{"compound": "CaTa2O6", "space_group": "C2/m", "method": "DFT-r2SCAN", "unit cell volume [Å³]": 247.6, "number of formula units Z": 2}
{"compound": "PtCoNi6", "space_group": "P4/mmm, tetragonal", "method": "DFT-PBE", "unit cell volume (8 atoms) [Å³]": 92.58, "volume per atom [Å³]": 11.57}
{"compound": "BaTaSe3", "space_group": "P6_3/mmc, hexagonal", "method": "DFT-PBE", "unit cell volume (10 atoms) [Å³]": 268.1}
{"compound": "LaFeO3", "space_group": "R3m, rhombohedral", "method": "PET-OMat-S (machine-learned potential)", "unit cell volume (hexagonal axes) [Å³]": 189.2, "number of formula units Z": 3}
{"compound": "Mg2Si", "space_group": "Fm-3m, cubic", "method": "optB88-vdW", "unit cell volume [Å³]": 256.1, "number of formula units Z": 4, "volume per atom [Å³]": 21.34}
{"compound": "Sn2C", "space_group": "Fm-3m, cubic", "method": "PET-MAD-S 1.6 (machine-learned potential)", "unit cell volume [Å³]": 242.6, "number of atoms in the cell": 12}
{"compound": "TiWC", "space_group": "P3m1, trigonal", "method": "SevenNet-0 (machine-learned potential)", "unit cell volume (3 atoms) [Å³]": 38.92}
{"compound": "PtPdSi2", "space_group": "P2_1/m, monoclinic", "method": "DFT-PBEsol", "unit cell volume (Z = 2) [Å³]": 118.2, "volume per atom [Å³]": 14.78}